When aluminum nitride in P$\bar{6}$m2, no. 187 is calculated with LDA, the volume of the unit cell is 44.57 Å³ and the number of formula units Z is 2. We ran r²SCAN on CoLuC$_{2}$ in Amm2, no. 38 and found that its unit cell volume (8 atoms) is 90.16 Å³. When TiNb2RuN4 in Pmm2 is calculated with HSE06, the cell volume (Z = 1) is 85.16 Å³. We ran r²SCAN on Y$_{2}$La$_{3}$Mg in P4/mmm, no. 123 (remark: doubtful: it relaxed to a cell whose proportions differ from the given one's by over 8%) and found that its unit cell volume (6 atoms) is 206.2 Å³ and its volume per atom is 34.36 Å³. We ran r²SCAN on Cu$_{2}$CaGeSi in I4mm, no. 107 and found that its unit cell volume is 166.2 Å³ and its number of formula units Z is 2. We ran PBEsol on chalcopyrite TlCuSe$_{2}$ and found that its cell volume is 402.0 Å³ and its number of formula units Z is 4. When WInO in P$\bar{3}$, no. 147 is calculated with r²SCAN, the unit cell volume (Z = 24) is 1215 Å³. We ran r²SCAN on FeMn$_{3}$Si$_{4}$ in R3, no. 146 and found that its unit cell volume (hexagonal axes, Z = 3) is 278.4 Å³. When TiGeO4 in I-4m2 is calculated with r²SCAN, the volume of the unit cell (Z = 2) is 132.4 Å³. When C$_{10}$H$_{8}$Br$_{2}$Cl$_{2}$N$_{2}$Pt in P$\bar{1}$, no. 2 is calculated with r²SCAN+D3(BJ), the unit cell volume (25 atoms) is 320.9 Å³ and the volume per atom is 12.84 Å³. We ran PBEsol on Hf5ZrN6 in P-6 and found that its unit cell volume (Z = 1) is 150.8 Å³ and its volume per atom is 12.57 Å³. When lead metatantalate in C2/c, no. 15 is calculated with r²SCAN, the cell volume V (Z = 4) is 474.1 Å³. When SnHfO$_{4}$ in Cmmm, no. 65 is calculated with PBE, the unit cell volume (Z = 2) is 152.2 Å³. When Sc6AlGa3N10 in Amm2 is calculated with PET-OMAD-S (machine-learned potential), the unit-cell volume is 418.8 Å³, the number of atoms in the cell is 40 and the volume per atom is 10.47 Å³. When C$_{5}$H$_{5}$N$_{3}$O in P$\bar{1}$, no. 2 is calculated with r²SCAN+rVV10, the volume of the conventional unit cell is 256.7 Å³ and the number of formula units Z is 2. When Mn$_{8}$Cr$_{3}$Si$_{8}$ in Pnma, no. 62 is calculated with r²SCAN, the unit cell volume is 935.6 Å³, the number of formula units Z is 4 and the volume per atom is 12.31 Å³. We ran r²SCAN on Al$_{4}$Ca$_{3}$Si$_{2}$ in C2/m, no. 12 and found that its unit cell volume is 419.2 Å³ and its number of formula units Z is 2. When wurtzite GeSi is calculated with r²SCAN, the volume of the conventional unit cell is 85.20 Å³ and the number of formula units Z is 2. We ran HSE06 on Hf$_{3}$Y$_{4}$ in I4/mmm, no. 139 and found that its cell volume V (14 atoms) is 398.7 Å³. We ran PBEsol on NiPt$_{2}$Ti$_{3}$Si$_{3}$ in Cc, no. 9 and found that its cell volume V is 567.2 Å³ and its number of atoms in the cell is 36. We ran PBEsol on Cd$_{4}$NaP$_{3}$ in R$\bar{3}$m, no. 166 and found that its cell volume (hexagonal axes, Z = 3) is 530.5 Å³. We ran optB88-vdW on Ti3AlSi2 in P63/mmc and found that its unit cell volume is 209.7 Å³ and its number of formula units Z is 2. When Cu$_{4}$AgPt$_{3}$ in P2/m, no. 10 is calculated with EAM (force field), the unit cell volume is 104.9 Å³ and the number of formula units Z is 1. We ran PET-OMAD-S (machine-learned potential) on SnTa$_{12}$GeSi$_{2}$ in Fm$\bar{3}$, no. 202 and found that its volume of the unit cell is 1079 Å³, its number of formula units Z is 4 and its volume per atom is 16.86 Å³.